DFT results

r2SCAN meta-GGA run on NdAg2In intermetallic (Fm-3m) finished: incompressibility = 79 GPa
r2SCAN+rVV10 run on B2 TiFe finished: incompressibility = 211 GPa